When ScCa$_2$O$_3$ (space group Immm, no. 71) is calculated with DFT (r2SCAN), the ρ(300 K) for 8 nm × 8 nm wire (r2SCAN, SOC-corrected where applicable) is 38.5 uOhm cm, the Drude relaxation time at 300 K is 11.5 fs, the ρ$_{ph}$(77 K) from Ziman's formula (r2SCAN, with any SOC correction) is 1.28 uOhm cm, the unscreened plasma frequency ω$_p$ from the r²SCAN functional is 4.23 eV, the phonon-limited TCR at 300 K (r2SCAN, including any SOC correction) is 0.442 % per K and the r2SCAN electrical resistivity anisotropy ratio (max/min, including any SOC correction) is 1.17. When Zr2BN (space group Cmcm) is calculated with DFT (r2SCAN), the ρ(300 K) for 8 nm × 8 nm wire (r2SCAN, SOC-corrected where applicable) is 41.4 uOhm cm, the electron transport relaxation time τ$_{tr}$ at 300 K (Drude model, r2SCAN, incl. any SOC correction) is 10.7 fs, the ρ$_{ph}$(77 K) from Ziman's formula (r2SCAN, with any SOC correction) is 2.76 uOhm cm, the unscreened free-carrier plasma energy (r2SCAN meta-GGA, any SOC correction included) is 3.79 eV, the phonon-limited TCR at 300 K (r2SCAN, including any SOC correction) is 0.440 % per K and the r2SCAN electrical resistivity anisotropy ratio (max/min, including any SOC correction) is 1.46.